Calculated properties

Crystal	Symmetry	Case	Functional	Electronic specific heat coefficient [mJ/(mol K²)]
tetragonal VIr	-	-	PBEsol+DMFT	6.552
ScCo4Au	F-43m, no. 216	-	PBEsol+DMFT	101.76
CaVNO2	I4/mcm	on the lattice of CaTaNO2	PBEsol+DMFT	0.795
Ni2AsSe2	-	freestanding sheet	PBEsol+DMFT	6.395